Computed values

With r2SCAN+rVV10 with HSE06 band edges, we obtain for Pm-3m ScAl3(111) on R-3 CaPdF6(01-12) (remark: this method failed a lab check: a barrier's change between two metals on one substrate) a φ_Bn of 1.41 eV and a φ_Bp of 3.02 eV.
With r2SCAN with HSE06 band edges, we obtain for the ScSi/Si(111) interface, with interfacial Au (remark: this method failed its lab check) a φ_Bn of 0.48 eV and a φ_Bp of 0.64 eV.
With r2SCAN+rVV10 with HSE06 band edges, we obtain for NdMg2(110)/Gd3Ga5O12(110) (remark: this method failed a lab check: a barrier's change between two metals on one substrate; 4f levels left out) a φ_Bn of 1.02 eV and a φ_Bp of 4.18 eV.
Calculations on IrSn on Si(111) with r2SCAN with HSE06 band edges (remark: this method failed its lab check) yield a φ_Bn of 0.55 eV and a φ_Bp of 0.57 eV.
Calculations on ScPt3(100)/BeO(10-10) with r2SCAN+rVV10 with HSE06 band edges (remark: this method failed a lab check: a barrier's change between two metals on one substrate) yield a φ_Bn of 5.12 eV and a φ_Bp of 4.47 eV.
With r2SCAN+rVV10 with HSE06 band edges, we obtain for Rh(001) deposited on Ca-terminated orthorhombic perovskite-structured CaSnO3(010) a φ_Bn of 0.799 eV.
Calculations on the Cu(111)–1L-ZrS2 interface with r2SCAN+rVV10 with HSE06 band edges (remark: this method failed a lab check: a barrier's change between two contacts, against spectra) yield a φ_Bn of 0.32 eV and a φ_Bp of 1.666 eV.
With r2SCAN+rVV10 with HSE06 band edges, we obtain for monolayer GaSe on Ir(100) (remark: this method failed a lab check: a barrier's change between two contacts, against spectra) a φ_Bn of 1.065 eV and a φ_Bp of 1.923 eV.
Calculations on Ru(0001) on BaO(001) (rock salt structure) with r2SCAN+rVV10 with HSE06 band edges yield a φ_Bn of 1.47 eV.
Calculations on substitutional Mg on the In site at the Au(001)/InP(001) interface (sheet concentration of 1.43×10¹⁴ atoms/cm²) with DFT (r2SCAN) (remark: a lone dopant may differ; an idealized interface; this method failed its lab check on Si and Ge) yield an electron Schottky barrier height of 0.52 eV and a Φ_Bp of 0.51 eV.
With r2SCAN+rVV10 with HSE06 band edges, we obtain for the Hf(0001)–1L-MoS2 interface (remark: the sheet didn't stay whole; this method failed a lab check: a barrier's change between two contacts, against spectra) a φ_Bn of 0.876 eV and a φ_Bp of 1.20 eV.
Calculations on the CaGe/α-Ga2O3(0001) interface with r2SCAN with HSE06 band edges (remark: this method failed its lab check) yield a φ_Bn of -0.09 eV and a φ_Bp of 4.71 eV.
In experiments on NiAl on GaAs, the Schottky barrier for electrons is 0.73 eV (n-type). Calculations on NiAl(110)/GaAs(110) with r2SCAN+rVV10 with HSE06 band edges (remark: this method failed a lab check: a barrier's change between two metals on one substrate) yield a φ_Bn of 0.633 eV and a φ_Bp of 0.672 eV.
When Ti on Si is measured, the Schottky barrier for electrons is 0.515 eV ((100) face, n-type, I-V) and the Schottky barrier for holes is 0.61 eV (p-type). Calculations on Ti(0001)/Si(111) with r2SCAN+rVV10 with HSE06 band edges (remark: this method failed a lab check: a barrier's change between two metals on one substrate) yield a φ_Bn of 0.331 eV and a φ_Bp of 0.784 eV.
Calculations on P63/mmc Ho(10-10) on F-43m ZnS(100) with r2SCAN+rVV10 with HSE06 band edges (remark: this method failed a lab check: a barrier's change between two metals on one substrate; 4f levels left out) yield a φ_Bn of 1.39 eV and a φ_Bp of 2.01 eV.
Calculations on Ca(111)/RbErS2(0001) with r2SCAN+rVV10 with HSE06 band edges (remark: this method failed a lab check: a barrier's change between two metals on one substrate; 4f levels left out) yield a φ_Bn of 2.85 eV and a φ_Bp of 0.316 eV.
Calculations on AuSn(10-11)/RuSi(100) with r2SCAN+rVV10 with HSE06 band edges (remark: this method failed a lab check: a barrier's change between two metals on one substrate) yield a φ_Bn of 0.43 eV.
Calculations on Ti(10-11)/InSiTe3(0001) with r2SCAN+rVV10 with HSE06 band edges (remark: this method failed a lab check: a barrier's change between two metals on one substrate) yield a φ_Bn of 0.0433 eV and a φ_Bp of 0.830 eV.
With r2SCAN with hybrid band edges, we obtain for the amorphous SiZrO4–Si interface (remark: a learned potential made the glass; this method failed its lab check) a conduction-band offset ΔE_c (SiZrO4 relative to Si) of 1.685 eV and a valence-band offset ΔE_v (hole barrier) of 4.507 eV.
With r2SCAN with HSE06 band edges, we obtain for Yb on Ga2AsP(110) (remark: this method failed a lab check: a barrier's change between two contacts on one III–V crystal; this method failed a lab check: a barrier's change between two nitrides or other such compounds on Si or Ge) a φ_Bn of 1.03 eV and a φ_Bp of 0.77 eV.
Calculations on P213 CoSi(100) on Fm-3m GeTe(100) with r2SCAN+rVV10 with HSE06 band edges (remark: this method failed a lab check: a barrier's change between two metals on one substrate) yield a φ_Bn of 0.39 eV and a φ_Bp of -0.11 eV.
Calculations on the WNi4/AlGaAs2(001) interface with r2SCAN with HSE06 band edges (remark: this method failed its lab check) yield a φ_Bn of 0.96 eV and a φ_Bp of 0.78 eV.
Experiment gives Pt on Ga2O3 (β) a Schottky barrier for electrons of 1.15 eV (1e+16 carriers per cm³, n-type, ideality factor 1.0, I-V and C-V). Calculations on Pt(111) deposited on Ga2O3(01−12) (corundum type) with r2SCAN+rVV10 with HSE06 band edges yield a φ_Bn of 1.77 eV.
Calculations on hexagonal La(0001)/HfS2(0001) with r2SCAN+rVV10 with HSE06 band edges (remark: this method failed a lab check: a barrier's change between two metals on one substrate) yield a φ_Bn of 0.21 eV and a φ_Bp of 1.63 eV.
With r2SCAN+rVV10 with HSE06 band edges, we obtain for PtSb(10-10)/RuSi(110) (remark: this method failed a lab check: a barrier's change between two metals on one substrate) a φ_Bn of 0.43 eV and a φ_Bp of 0.27 eV.
Calculations on the Mo2N/Si(110) interface with r2SCAN with HSE06 band edges (remark: this method failed its lab check) yield a φ_Bn of 0.60 eV and a φ_Bp of 0.52 eV.
Calculations on Hf2S(0001)/ZnPdF6(0001) with r2SCAN+rVV10 with HSE06 band edges (remark: this method failed a lab check: a barrier's change between two metals on one substrate) yield a φ_Bn of 0.416 eV and a φ_Bp of 3.49 eV.
Calculations on NdSe(100)/Mg2NF(001) with r2SCAN+rVV10 with HSE06 band edges (remark: this method failed a lab check: a barrier's change between two metals on one substrate; 4f levels left out) yield a φ_Bn of 0.61 eV and a φ_Bp of 3.06 eV.
Calculations on the CuGa2/AlP(001) interface with r2SCAN with HSE06 band edges (remark: this method failed its lab check) yield a φ_Bn of 0.87 eV and a φ_Bp of 1.39 eV.
Calculations on the α-FeSi2/Si(110) interface, with interfacial Be with r2SCAN with HSE06 band edges (remark: this method failed its lab check) yield a φ_Bn of 0.48 eV and a φ_Bp of 0.64 eV.
With r2SCAN+rVV10 with HSE06 band edges, we obtain for Cu(100)/Sr3Ti2O7(001) (remark: this method failed a lab check: a barrier's change between two metals on one substrate) a φ_Bn of 0.809 eV and a φ_Bp of 2.64 eV.
With r2SCAN+rVV10 with HSE06 band edges, we obtain for NbAs(101)/B6P(01-12) (remark: this method failed a lab check: a barrier's change between two metals on one substrate) a φ_Bn of 1.02 eV and a φ_Bp of 2.18 eV.